Hf3Ni2Cu4 (space group P-62m, #189) was studied in r2SCAN, where its reflectance at 450 nm equals 51 %, its reflectance at 550 nm equals 48 %, its reflectance at 633 nm equals 52 % and its reflectance at 650 nm equals 52 %.
Within r2SCAN, HfTi2NiCu2Al3 (space group Amm2, #38) is found to have a reflectance at 450 nm of 46 %, a reflectance at 550 nm of 56 %, a reflectance at 633 nm of 56 % and a reflectance at 650 nm of 56 %.